Calculations on sodium tantalum oxide (space group R3m) with DFT-r2SCAN yield a computed bandgap of 2.98 eV. In the lab, NaTaO3 (orthorhombic perovskite, Pnma) shows a band gap of 4.0 eV.
Calculations on a two-dimensional crystal of tungsten disulphide (two layers, turned 180°, S over W) with DFT (LDA) yield a bilayer E_bind per unit area of 0.204 J/m2.
With vdW-DF-cx, we obtain for ordered In₀.₅Al₀.₅Sb (space group P4̄m2) an electron effective mass of 0.03 m₀.
With DFT-r2SCAN, we obtain for AcInSe₂ (actinium indium selenide) (space group R3̄m) an ε∞ of 7.16, a frequency of the lowest-lying optic mode at the zone centre of 36 cm⁻¹ and a highest phonon frequency of 169 cm⁻¹.